Computed values

Sn₅HgSe₆ [C2/m] / DFT-r2SCAN / mean bond length between the Hg site and its 6 nearest neighbours 3.007 Å